Simulation summary

When cubic perovskite CsMgF3 is calculated with r2SCAN meta-GGA, the magnetic moment per formula unit is 0.00 μB. We ran r2SCAN meta-GGA on Ni1 P2 Zr2 (space group P6_3/mmc) and found that its net moment per formula unit is 0.00 μB. We ran HSE06 hybrid DFT on Co1 Pd1 Rh1 Zr1 (space group Pmmm) (remark: another spin order may be lower) and found that its total magnetic moment per formula unit is 1.79 μB. We ran r²SCAN+rVV10 on Cl1 P1 Zn2 (space group I-42d) and found that its total magnetic moment is 0.00 μB per formula unit. When Fe1 Ti6 Zn2 (space group P-62m) is calculated with r2SCAN meta-GGA, the total magnetization is 0.00 μB per formula unit. When Fe4 S3 (space group P-1) is calculated with r²SCAN+rVV10, the net magnetic moment is 0.00 μB/formula unit. When F1 Nb1 Ni1 O3 (space group Cc) is calculated with r²SCAN+U, the magnetic moment is 0.00 μB per formula unit. When Ca2 Co1 Ni2 (space group C2/m) is calculated with HSE06 hybrid DFT (remark: not the ground state), the magnetic moment is 0.00 μB/formula unit. When H1 Li2 O4 V1 (space group P2_1) is calculated with r²SCAN+rVV10, the magnetic moment per formula unit is 0.00 μB. We ran rev-vdW-DF2 on Cl1 N1 Zn2 (space group Pna2_1) and found that its net moment m per formula unit is 0.00 μB. When O12 V1 W4 (space group Immm) is calculated with r2SCAN meta-GGA, the total magnetization is 0.00 μB per formula unit. We ran r2SCAN meta-GGA on ZnAl2Rh2O7 (space group P-1) and found that its magnetic moment is 0.00 μB per formula unit. We ran r²SCAN+rVV10 on rhombohedral KNbO3 and found that its total spin moment is 0.00 μB per formula unit. We ran r²SCAN+rVV10 on Be1 F5 Tl3 (space group Fm-3m) and found that its magnetic moment is 0.00 μB per formula unit. We ran r²SCAN+U on RaCo2(PO4)2·H2O (space group C2) and found that its magnetic moment is 0.00 μB/formula unit. When Al2 Ge1 Si3 W3 (space group C2) is calculated with r2SCAN meta-GGA, the net moment per formula unit is 0.00 μB.